First-principles data

crystal; symmetry; theory; result; experimental value
Li3PSe4; P-43m; HSE06; "calculated direct gap E_g^dir 3.10 eV; calculated SOC-corrected band gap 2.98 eV"; -
monoclinic B2O3; #12; HSE06; "calculated direct gap E_g^dir 7.43 eV; calculated SOC-corrected band gap 6.55 eV"; B2O3 (α, hexagonal, P3121): band gap = 9.0 eV
triclinic Cs2LiNp3S8; #1; HSE06; calculated direct gap E_g^dir 1.52 eV; -
monoclinic RbTcBr5; #15; HSE06; calculated direct gap E_g^dir 1.40 eV; -